DFT-r2SCAN predicts that chalcopyrite CuInSe$_{2}$ (I$\bar{4}$2d) (+0.8% biaxial strain in the (110) plane) has a strain normal to the (110) plane of -0.678 %.